Computed values

Formula & Space group & Functional & Heat capacity at constant volume (50 K) [J/(mol K)] & Heat capacity at constant volume (100 K) [J/(mol K)] & Heat capacity at constant volume (200 K) [J/(mol K)] & Heat capacity at constant volume (298 K) [J/(mol K)] & Heat capacity at constant volume (600 K) [J/(mol K)] & Heat capacity at constant volume (1000 K) [J/(mol K)] & experimental value \\
\hline
Mg3In2S6 & R3 & r2SCAN+rVV10 & 66 & 134 & 214 & 244 & 266 & 272 & - \\
triclinic tetratitanium heptaoxide (Ti4O7) & P1, triclinic & r2SCAN+U & 15 & 65 & 157 & 206 & 254 & 266 & Ti4O7 (P-1): heat capacity = 215.87 J/(mol K) (298 K) \\
rhombohedral Sr6CaSn(BO3)6 & R-3, rhombohedral & r2SCAN meta-GGA & 99 & 262 & 442 & 544 & 691 & 752 & - \\
tetragonal CuIn2PSe2 & I-4m2, tetragonal & r2SCAN+rVV10 & 54.0 & 97.8 & 130.8 & 140.4 & 147.0 & 148.8 & - \\
MgZn3Te4 & I-42m & r2SCAN+rVV10 & 81.6 & 143.2 & 181.6 & 191.2 & 197.6 & 198.4 & - \\
tetragonal neodymium oxytelluride (Nd2O2Te) & I4/mmm, tetragonal & r2SCAN meta-GGA & 36.5 & 65.5 & 95.5 & 108.5 & 120.0 & 123.0 & - \\
rhombohedral TlLuTe2 & R-3m, rhombohedral & r2SCAN+rVV10 & 63.6 & 87.6 & 96.4 & 98.4 & 99.2 & 99.6 & - \\
orthorhombic scandium oxide bromide (ScOBr) & Pmmn, orthorhombic & r2SCAN+rVV10 & 15.9 & 32.1 & 53.1 & 62.7 & 71.4 & 73.5 & - \\
monoclinic BaMo2TeO9 & - & r2SCAN meta-GGA & 57 & 121 & 200 & 244 & 296 & 313 & - \\
triclinic CuZn2(PO4)2 & P-1, triclinic & r2SCAN meta-GGA & 32 & 92 & 170 & 218 & 283 & 308 & - \\
tetragonal ScSnTaO6 & P42nm, tetragonal & r2SCAN meta-GGA & 20.7 & 62.1 & 130.5 & 168.3 & 207.0 & 217.8 & - \\
tetragonal Ca4GeSe5 & I4, tetragonal & r2SCAN+rVV10 & 85 & 174 & 226 & 238 & 247 & 248 & - \\
monoclinic CuMn(PO4)2 & P21/m, monoclinic & r2SCAN+U & 29 & 77 & 150 & 196 & 259 & 283 & - \\
Na3VF6 & P21/c & r2SCAN+U & 43 & 112 & 187 & 216 & 240 & 246 & - \\
cubic LiCa4B3N6 & Im-3m, cubic & r2SCAN meta-GGA & 27 & 105 & 204 & 249 & 305 & 329 & - \\
orthorhombic Al3Te3I & Pnma, orthorhombic & r2SCAN+rVV10 & 70.0 & 110.6 & 148.4 & 161.0 & 170.8 & 173.6 & - \\
rhombohedral YMg2Cr3S8 & R-3m, rhombohedral & r2SCAN meta-GGA & 48 & 151 & 269 & 309 & 339 & 346 & - \\
trigonal bismuth manganese oxynitrate (Bi3Mn4O12(NO3)) & P312, trigonal & r2SCAN+U+rVV10 & 87 & 179 & 322 & 412 & 518 & 550 & - \\
hexagonal Zr5Pb3Se & P63/mcm, hexagonal & r2SCAN meta-GGA & 85.5 & 163.8 & 206.1 & 216.0 & 222.3 & 224.1 & - \\
monoclinic Mg3Se2S & Cc, monoclinic & r2SCAN+rVV10 & 36.0 & 76.8 & 120.6 & 135.0 & 145.8 & 148.2 & - \\
MgPSeS2 & C2/m & r2SCAN+rVV10 & 23.0 & 57.5 & 93.0 & 107.5 & 119.5 & 123.0 & - \\
tetragonal Sr2Cu2CoO2Se2 & I4/mmm, tetragonal & r2SCAN meta-GGA & 75.6 & 143.1 & 191.7 & 207.0 & 219.6 & 222.3 & - \\
orthorhombic Sr3Sb2O & Cmcm, orthorhombic & r2SCAN+rVV10 & 67.8 & 107.4 & 133.2 & 141.0 & 147.6 & 148.8 & - \\
La2SiO5 & P21/c & r2SCAN meta-GGA & 28.8 & 70.4 & 121.6 & 149.6 & 182.4 & 192.8 & - \\